DFT results

Calculations on monoclinic YbV$_{2}$O$_{6}$ (#12) with r2SCAN+U yield an electrons per atom (filled shells, Yb 5d) of 1.0, a band centre from the Fermi level (filled shells, Yb 5d) of -5.26 eV, an electrons per atom (filled shells, Yb 4f) of 13.2, a band centre from the Fermi level (filled shells, Yb 4f) of -1.34 eV, an electrons per atom (filled shells, V 3d) of 2.9 and a band centre from the Fermi level (filled shells, V 3d) of -5.43 eV.

Calculations on triclinic C$_{26}$H$_{22}$Ag$_{2}$F$_{14}$O$_{4}$S$_{2}$ (#2) with r2SCAN+rVV10 yield an electrons per atom (filled shells, O 2p) of 4.7, a band centre from the valence band top (filled shells, O 2p) of -4.12 eV, an electrons per atom (filled shells, S 3p) of 4.0, a band centre from the valence band top (filled shells, S 3p) of -3.73 eV, an electrons per atom (filled shells, F 2p) of 5.0 and a band centre from the valence band top (filled shells, F 2p) of -6.89 eV.

With r2SCAN+rVV10, we obtain for KTlWSe4 (P21/m) an electrons per atom (filled shells, Se 4p) of 4.5 and a band centre from the valence band top (filled shells, Se 4p) of -1.95 eV.

With r²SCAN, we obtain for UGeSe (I4/mmm) an electrons per atom (filled shells, U 6d) of 2.5, an electrons per atom (filled shells, U 5f) of 2.9, a band centre from the Fermi level (filled shells, U 5f) of -0.58 eV, an electrons per atom (filled shells, Ge 4s) of 1.3, a band centre from the Fermi level (filled shells, Ge 4s) of -7.92 eV and an electrons per atom (filled shells, Ge 4p) of 2.5.

With r²SCAN, we obtain for monoclinic LaNi$_{3}$P$_{2}$ (#12) an electrons per atom (filled shells, P 3p) of 3.8 and a band centre from the Fermi level (filled shells, P 3p) of -4.64 eV.

Calculations on h-YFeO$_{3}$ (#185) with r2SCAN+U yield an electrons per atom (filled shells, Y 4d) of 1.2, a band centre from the valence band top (filled shells, Y 4d) of -3.01 eV, an electrons per atom (filled shells, Fe 3d) of 5.7, a band centre from the valence band top (filled shells, Fe 3d) of -5.87 eV, an electrons per atom (filled shells, O 2p) of 5.1 and a band centre from the valence band top (filled shells, O 2p) of -2.56 eV.

Calculations on orthorhombic Ruddlesden–Popper La$_{4}$Ni$_{3}$O$_{10}$ (#64) with r2SCAN+U yield an electrons per atom (filled shells, O 2p) of 4.9 and a band centre from the Fermi level (filled shells, O 2p) of -3.04 eV.

Calculations on hexagonal GdGa$_{2}$ (#191) with r²SCAN yield an electrons per atom (filled shells, Ga 4p) of 2.3 and a band centre from the Fermi level (filled shells, Ga 4p) of -2.72 eV.